Mn3Si2Te6 (P-31c, No. 163) by r2SCAN+rVV10 -> average partial charge on manganese by Bader partitioning 1.01 e, average partial charge on silicon by Bader partitioning 0.73 e, average partial charge on tellurium by Bader partitioning -0.75 e